First-principles data

- CuCaO₂ (Cmcm, orthorhombic): r²SCAN unit cell volume (Z = 4) 199.4 Å³
- Hf4NbWAl6 (C2/m): r²SCAN unit cell volume 422.8 Å³, number of formula units Z 2
- Ga₈ZnPt (C222, orthorhombic): PET-MAD-S 1.6 (machine-learned potential) unit cell volume (Z = 2) 369.9 Å³
- As₂Te₂Se (C2/m, monoclinic): r²SCAN+D4 unit cell volume (Z = 4) 561.6 Å³
- C₃H₆N₄O (P2₁/c, monoclinic): r²SCAN+rVV10 unit cell volume 490.0 Å³, number of atoms in the cell 56
- AlCrF6 (P-31c): r²SCAN+U unit cell volume 169.0 Å³, number of atoms in the cell 16
- NbV3O10 (P1): PET-MAD-S 1.6 (machine-learned potential) unit cell volume (Z = 1) 181.4 Å³
- NiRu₅W₂ (Amm2, orthorhombic): HSEsol+SOC unit cell volume 211.7 Å³, number of atoms in the cell 16, volume per atom 13.23 Å³
- MoBiO₄ (Pna2₁, orthorhombic): r²SCAN+U unit cell volume (Z = 4) 331.0 Å³
- ScCu₂YTe₄ (P2/m, monoclinic): r²SCAN unit cell volume 218.6 Å³, number of formula units Z 1
- 21R-SiC: PET-OMat-S (machine-learned potential) unit cell volume (hexagonal axes, 42 atoms) 440.3 Å³, volume per atom 10.48 Å³
- ZnMgLi₅As₃ (Cm, monoclinic): r²SCAN unit cell volume 339.8 Å³, number of formula units Z 2, volume per atom 16.99 Å³
- LaZn4 (Cmcm): r²SCAN unit cell volume (Z = 4) 386.9 Å³, volume per atom 19.34 Å³
- In₈N₇Sb (P4̄m2, tetragonal): GFN1-xTB (tight binding) unit cell volume (Z = 1) 297.0 Å³
- GaFeGe (F4̄3m, cubic): r²SCAN unit cell volume 176.5 Å³, number of formula units Z 4, volume per atom 14.71 Å³
- YScMgCd (F-43m): r²SCAN unit cell volume 392.3 Å³, number of formula units Z 4